crystal	space group	theory	result
Zr2CSb	R-3m	WC	density of states N(E) averaged over approximately E_F ± 0.2 eV 0.585 states/eV per atom; avg. Fermi velocity v_F 4.868 10⁵ m/s
Sr₂NiSb₂	C2/m, #12	r2SCAN+rVV10	main component V_zz of the EFG tensor at Ni 1.39 ×10²¹ V/m²; quadrupole asymmetry parameter for nickel 0.34; magnitude of C_Q(Ni) 5.43 MHz; highest ν_NQR(Ni) 2.77 MHz
FeOCl	Pmmn, #59	r2SCAN+U+rVV10	maximum zone-center phonon frequency without the nonanalytic correction 660 cm⁻¹; strongest IR peak intensity normalized to the sum of all IR intensities 50 %; I_IR of the most intense line 946 km/mol per formula unit; total IR intensity per unit volume 38.26 km/mol per Å³; wavenumber of the most intense infrared absorption band 480 cm⁻¹
BaMg₂S₃	Immm, #71	DFT (r2SCAN)	per-axis rms displacement of Ba atoms from equilibrium at 298 K 0.110 Å; per-axis rms displacement of Mg atoms from equilibrium at 298 K 0.098 Å; per-axis rms displacement of S atoms from equilibrium at 298 K 0.097 Å